Simulation summary

Within r2SCAN, Ba2SrPuO6 in P21/c is found to have a hole effective mass along b of 3.9 m_0 and a m*_h,∥c of 7.7 m_0.

monoclinic C₁₈H₈F₂S₂ in P2₁/c, #14 was studied in r2SCAN+rVV10, where its m* of holes at 3° from the c-axis equals 3.5 m_0, its hole effective mass along b equals 5.4 m_0 and its hole mass 3° off the bc-plane normal equals 8.1 m_0.

triclinic Na₃Ni₃AsO₈ in P1̄, #2 was studied in r2SCAN+U, where its hole effective mass along b equals 0.84 m_0 and its m* of holes at 30° from the a-axis equals 6.2 m_0.

Within r2SCAN+rVV10, orthorhombic SrAl₂Te₄ in Cccm, #66 is found to have a hole effective mass along b of 0.44 m_0, a hole effective mass along the a axis of 0.83 m_0 and a m*_h,∥c of 0.86 m_0.

Within r2SCAN, tetragonal Na₂LiAsS₄ in I4̄2m, #121 is found to have a basal-plane hole effective mass of 1.3 m_0 and a m*_h,∥c of 2.2 m_0.

Within r2SCAN+rVV10, C13H17BrO3 in P21 is found to have a m* of holes at 20° from the a-axis of 3.0 m_0, a hole effective mass along b of 3.8 m_0 and a valence-band hole effective mass at an angle of 20° to the reciprocal axis c* of 7.7 m_0.

Within r2SCAN+rVV10, KHgBr2Cl in P21/m is found to have a hole effective mass along b of 2.0 m_0, a valence-band hole effective mass at an angle of 12° to the reciprocal axis c* of 2.0 m_0 and a m* of holes at 12° from the a-axis of 3.5 m_0.

Within r2SCAN, orthorhombic BaSbF₅ in Pbcm, #57 is found to have a m*_h,∥c of 2.3 m_0, a hole effective mass along the a axis of 3.5 m_0 and a hole effective mass along b of 3.5 m_0.

tetragonal Tl₂ZnSiTe₄ in I4̄2m, #121 was studied in r2SCAN+rVV10, where its basal-plane hole effective mass equals 0.38 m_0 and its m*_h,∥c equals 3.5 m_0.

K3Tl2RhO6 in C2/m was studied in r2SCAN, where its hole effective mass along b equals 2.6 m_0, its m* of holes at 4° from the a-axis equals 4.2 m_0 and its valence-band hole effective mass at an angle of 4° to the reciprocal axis c* equals 13 m_0.

Within r2SCAN+U+rVV10, triclinic C₄H₁₂Cu₃Mo₂N₂O₁₀ in P1̄, #2 is found to have an effective mass of holes in a direction inclined at 10° to [110] of 4.9 m_0, an effective mass of holes in a direction inclined at 7° to [11̄0] of 7.4 m_0 and a m* of holes at 2° from the c-axis of 28 m_0.

Within r2SCAN+U, Ag3UI2Cl6 in C2/m is found to have a hole effective mass along b of 1.0 m_0, an effective mass of holes in a direction inclined at 10° to [101] of 1.6 m_0 and a m* of holes at 26° from the c-axis of 4.5 m_0.

Within r2SCAN, orthorhombic CaGa₂Se₄ (calcium selenogallate) in Fddd, #70 is found to have a m*_h,∥c of 0.55 m_0, a hole effective mass along the a axis of 0.98 m_0 and a hole effective mass along b of 1.4 m_0.

monoclinic BiH₄Cl in P2₁/m, #11 was studied in r2SCAN+rVV10, where its hole effective mass along b equals 0.17 m_0, its hole effective mass along the a axis equals 0.66 m_0 and its effective hole mass along the ab-plane normal equals 36 m_0.

Within r2SCAN+U, monoclinic Dy₂VO₅ in P2₁/c, #14 is found to have a m* of holes at 2° from the c-axis of 9.0 m_0, a hole effective mass along b of 12 m_0 and a hole mass 2° off the bc-plane normal of 38 m_0.

triclinic KRhH₂F₈ in P1̄, #2 was studied in r2SCAN+rVV10, where its hole effective mass along [110] equals 3.7 m_0.

monoclinic HoBiI₆ in C2, #5 was studied in r2SCAN+rVV10, where its hole effective mass perpendicular to the bc plane equals 1.1 m_0, its m*_h,∥c equals 1.7 m_0 and its hole effective mass along b equals 2.2 m_0.

Within r2SCAN+U, tetragonal Ra₂TiTaO₆ in I4/mmm, #139 is found to have a basal-plane hole effective mass of 3.2 m_0.

Nb2Ir2InSb in I-42d was studied in r2SCAN, where its basal-plane hole effective mass equals 0.30 m_0 and its m*_h,∥c equals 1.1 m_0.

Within r2SCAN, Sr3MoO6 in C2/m is found to have a valence-band hole effective mass at an angle of 8° to the reciprocal axis c* of 2.4 m_0, a m* of holes at 8° from the a-axis of 2.9 m_0 and a hole effective mass along b of 3.8 m_0.

monoclinic CaAcAl₃O₇ in P2₁, #4 was studied in r2SCAN, where its m* of holes at 20° from the a-axis equals 6.0 m_0, its valence-band hole effective mass at an angle of 20° to the reciprocal axis c* equals 9.2 m_0 and its hole effective mass along b equals 11 m_0.

beta-dirubidium carbonate was studied in r2SCAN, where its hole effective mass along b equals 4.1 m_0 and its m*_h,∥c equals 5.4 m_0.

Within r2SCAN+rVV10, monoclinic NpHCl₅ in C2/c, #15 is found to have a valence-band hole effective mass at an angle of 13° to the reciprocal axis c* of 2.5 m_0 and a m* of holes at 13° from the a-axis of 4.1 m_0.

orthorhombic RbGdHgS₃ in Cmcm, #63 was studied in r2SCAN+rVV10, where its hole effective mass along b equals 1.2 m_0, its hole effective mass along the a axis equals 1.4 m_0 and its m*_h,∥c equals 2.6 m_0.

Within r2SCAN+U, monoclinic Na₂CuFeF₇ in Cc, #9 is found to have a hole effective mass along b of 3.1 m_0.

rhombohedral CaCd₃Cl₈ in R3̄m, #166 was studied in r2SCAN+rVV10, where its basal-plane hole effective mass equals 4.5 m_0 and its m*_h,∥c equals 1.6 m_0.

orthorhombic ordered ZrI₁.₅Cl₁.₅ in Amm2, #38 was studied in r2SCAN+rVV10, where its hole effective mass along the a axis equals 0.11 m_0, its m*_h,∥c equals 15 m_0 and its hole effective mass along b equals 36 m_0.

Within r2SCAN, tetragonal Sr₂CuGaO₃S in P4/nmm, #129 is found to have a basal-plane hole effective mass of 0.87 m_0.

Rh(SH)S in R3m was studied in r2SCAN+rVV10, where its basal-plane hole effective mass equals 1.2 m_0 and its m*_h,∥c equals 1.9 m_0.

Within r2SCAN+U, trigonal Rb₃Li₂UCl₉ in P3̄m1, #164 is found to have a basal-plane hole effective mass of 11 m_0.

orthorhombic strontium tin oxide in Pnma, #62 was studied in r2SCAN, where its m*_h,∥c equals 1.9 m_0, its hole effective mass along b equals 2.0 m_0 and its hole effective mass along the a axis equals 2.4 m_0.

Na2BSO4F3 in P-1 was studied in r2SCAN, where its m* of holes at 9° from the a-axis equals 32 m_0.